First-principles data

r2SCAN with HSE06 band edges gives the Va(O) defect in berlinite (aluminium phosphate) (6c (0.12, 0.71, 0.27)) (remark: further charges may be stable) an E(2+/0) - E_VBM of 2.52 eV and an E_CBM - E(2+/0) of 5.20 eV. HSE06 predicts that interstitial C in amorphous Zr2Al2O7 (mean over sites) (remark: this method failed its lab check; a learned potential made the glass) has an E(2−/3−) - E_VBM of 4.68 eV, an E_CBM - E(2−/3−) of 0.59 eV, an E(3−/4−) - E_VBM of 3.76 eV, an E_CBM - E(3−/4−) of 1.51 eV, an E(4+/2+) - E_VBM of 2.77 eV and an E_CBM - E(4+/2+) of 2.50 eV. HSE06 gives Cr on Zr's site in Ba2PtZrO6 (Fm-3m) an E(+/0) - E_VBM of 0.01 eV, an E_CBM - E(+/0) of 3.30 eV, an E(0/−) - E_VBM of 0.65 eV, an E_CBM - E(0/−) of 2.66 eV, an E(−/2−) - E_VBM of 2.79 eV and an E_CBM - E(−/2−) of 0.52 eV. HSE06 gives the Va(S) defect in K3VO3S (P2_1/m, no. 11) (remark: further charges may be stable) an E(+/0) - E_VBM of 2.61 eV and an E_CBM - E(+/0) of 1.73 eV. HSE06 gives the Va(Zn) defect in Zn2SnSiP4 (I-4, no. 82) (2c (0, 0.5, 0.25)) (remark: further charges may be stable) an E(2+/−) - E_VBM of 0.50 eV, an E_CBM - E(2+/−) of 1.45 eV, an E(−/2−) - E_VBM of 0.66 eV and an E_CBM - E(−/2−) of 1.29 eV. HSE06 gives the Mg(Ga) defect in Bi3GaS6 (Cmc2_1, no. 36) an E(+/−) - E_VBM of 0.99 eV and an E_CBM - E(+/−) of 1.15 eV. HSE06 predicts that O on N's site in ZnBeSi2N4 (I-4) (remark: further charges may be stable) has an E(+/−) - E_VBM of 4.62 eV and an E_CBM - E(+/−) of 0.17 eV. HSE06 predicts that the Sm(Ca) defect in orthorhombic dicalcium germanide (4c (0.15, 0.25, 0.58)) (remark: 4f levels left out) has an E(+/0) - E_VBM of 0.74 eV and an E_CBM - E(+/0) of 0.00 eV.